[r²SCAN+U] F₂Mn₉O₈ (No. 3): magnetic moment per formula unit = 0.00 μB
[r2SCAN] ε-Cu₃Sn (No. 59): magnetic moment = 0.00 μB/formula unit